r²SCAN+SOC run on InBaP in P4/nmm finished: volume of the conventional unit cell = 200.1 Å³, number of formula units Z = 2, volume per atom = 33.36 Å³
r2SCAN meta-GGA run on Si3GeN4O2 in P1 finished: unit cell volume = 123.0 Å³, number of atoms in the cell = 10